Simulation summary

Task: estimate the r²SCAN+U result for V3O4 (C2/c).
Answer: net magnetic moment 0.00 μB per atom

Q: What does EV93 give for Zr2Cr2AlC3 (P63/mmc)?
A: The net magnetic moment is 0.45 μB per atom.